Simulation summary

Crystal & Symmetry & Theory & Result \\
\hline
tetragonal AuBa2Ga4In3 & P-4m2 & r²SCAN & zz component of the Ba electric-field-gradient tensor in its principal axis system -2.65 ×10²¹ V/m²; electric field gradient asymmetry η at the barium nucleus 0.50; magnitude of the Ba quadrupole coupling constant 15.1 MHz; highest NQR transition frequency for Ba 7.87 MHz \\
monoclinic Co3N3Ti4Y2 & C2/c & r²SCAN & zz component of the Y electric-field-gradient tensor in its principal axis system 3.18 ×10²¹ V/m²; electric field gradient asymmetry η at the yttrium nucleus 0.46 \\